First-principles data

At the r2SCAN (on a learned potential's structures, which DFT didn't relax again where its forces were small, with any size correction from that potential's own relaxations) level, KBaCa2Sb2F (space group Cmcm) (ion: Ca, by: vacancy, directions: 1) shows a migration barrier for vacancy-mediated Ca diffusion of 0.32 eV.